crystal  symmetry  functional  result
CaO8Re2  I-4  DFT-r2SCAN  unit cell volume (Z = 2) 326.5 Å³
AgHfNb  P4/nmm  SCAN  unit cell volume (Z = 2) 111.1 Å³; volume per atom 18.52 Å³
BAl3Sb4  Pmm2  DFT-PBEsol  unit cell volume (Z = 1) 201.4 Å³
Ga2HgSe2Te2  P1  PET-OMAD-S (machine-learned potential)  unit cell volume (7 atoms) 198.5 Å³; volume per atom 28.36 Å³